DFT results

1. GaNbWO6 in No. 60: r2SCAN meta-GGA volume of the unit cell (Z = 4) 389.2 Å³
2. stannite-type Cu2HgSiTe4: PET-OMat-S (machine-learned potential) volume of the unit cell (Z = 2) 460.0 Å³
3. K2NiF4-type Ba2RuO4: PET-OMAD-S (machine-learned potential) volume of the unit cell 207.1 Å³, number of formula units Z 2
4. HfZrN2 in No. 166: r2SCAN meta-GGA volume of the unit cell (hexagonal axes) 141.5 Å³, number of atoms in the cell 12
5. GeSb2Se4 in R-3m: DFT-LDA volume of the unit cell (hexagonal axes) 502.7 Å³, number of formula units Z 3
6. BaPt2P in No. 141: r2SCAN meta-GGA volume of the unit cell 418.6 Å³, number of atoms in the cell 16, volume per atom 26.16 Å³
7. Mg4PAsI2 in No. 10: DFT-LDA volume of the unit cell (8 atoms) 185.1 Å³
8. ScThTe2 in No. 194: r2SCAN meta-GGA volume of the unit cell 230.0 Å³, number of atoms in the cell 8
9. CuGaO2 in No. 33: r2SCAN meta-GGA volume of the unit cell (Z = 4) 190.6 Å³
10. YbB12 in No. 225: r2SCAN meta-GGA volume of the unit cell (52 atoms) 415.9 Å³, volume per atom 7.997 Å³
11. BaSrRu2Te2O12 in C2: HSE06 hybrid DFT volume of the unit cell 530.1 Å³, number of formula units Z 2
12. K2CuF4 in Cmce: r2SCAN+U volume of the unit cell (Z = 4) 433.2 Å³, volume per atom 15.47 Å³
13. GeSbTe3 in No. 11: rVV10 volume of the unit cell (10 atoms) 315.8 Å³, volume per atom 31.58 Å³
14. Lu2YH4 in R-3m: r2SCAN meta-GGA volume of the unit cell (hexagonal axes, 21 atoms) 291.7 Å³
15. CrAg2 in I4/mmm: HSE06 hybrid DFT volume of the unit cell 106.7 Å³, number of atoms in the cell 6, volume per atom 17.79 Å³
16. BN in No. 216: DFT-LDA volume of the unit cell (Z = 4) 46.06 Å³, volume per atom 5.757 Å³
17. Rb2CrF5 in No. 63: r2SCAN meta-GGA volume of the unit cell (32 atoms) 595.2 Å³, volume per atom 18.60 Å³
18. fresnoite (Ba2TiSi2O8): r2SCAN meta-GGA volume of the unit cell (26 atoms) 381.4 Å³, volume per atom 14.67 Å³
19. Ru2Si in No. 189: PET-OMat-S (machine-learned potential) volume of the unit cell 122.8 Å³, number of formula units Z 3
20. Al3GaP4 in No. 215: SCAN volume of the unit cell 163.8 Å³, number of atoms in the cell 8
21. Nb3N in R-3c: r2SCAN+SOC volume of the unit cell (hexagonal axes) 357.3 Å³, number of atoms in the cell 24
22. MgCdP2S6 in No. 5: r2SCAN+rVV10 volume of the unit cell 426.4 Å³, number of formula units Z 2
23. YAgTeS in P21: r2SCAN meta-GGA volume of the unit cell (Z = 2) 205.8 Å³
24. Sr3AcMnFeTi2O12 in No. 141: r2SCAN meta-GGA volume of the unit cell (160 atoms) 1904 Å³
25. Ra3Ga2Se6 in No. 15: r2SCAN+rVV10 volume of the unit cell 1396 Å³, number of atoms in the cell 44
26. LaSe2 in No. 129: AM05 volume of the unit cell 152.4 Å³, number of formula units Z 2
27. α-Hg2MoO4 in No. 15: r2SCAN+rVV10 volume of the unit cell (Z = 4) 450.5 Å³, volume per atom 16.09 Å³
28. BaPd3S4 in No. 223: r2SCAN+rVV10 volume of the unit cell 318.7 Å³, number of atoms in the cell 16
29. K2B4O7 in No. 2: revTPSS volume of the unit cell (52 atoms) 637.0 Å³, volume per atom 12.25 Å³
30. La3NbO7 in No. 63: HSE06 hybrid DFT volume of the unit cell 654.0 Å³, number of atoms in the cell 44
31. Th3IrC in No. 63: r2SCAN meta-GGA volume of the unit cell 469.0 Å³, number of atoms in the cell 20
32. GaAs in No. 136: AM05 volume of the unit cell (Z = 4) 192.8 Å³